1. pyrochlore In2Pt2O7: HSE computed Eg 3.8 eV
2. monoclinic MgSbSe2I in No. 12, (010) slab, 8.1 Å thin film: HISS+SOC computed Eg 2.5 eV
3. tetragonal Sn3GaIn12 in No. 123: r²SCAN computed Eg 0.0 eV
4. orthorhombic GaZnOF3 in No. 31: HSE computed Eg 4.5 eV
5. HfMo2O8 in P-31c: r2SCAN+rVV10 computed Eg 3.6 eV
6. hexagonal Al3Li2NiY3 in No. 189, keeping the Y3NiZn2Al3 lattice: HSEsol computed Eg 0.0 eV
7. Na4Sc3CrO8 in R-3m: r2SCAN+U computed Eg 3.3 eV
8. orthorhombic ZnPt3Y3 in No. 63: r²SCAN computed Eg 0.0 eV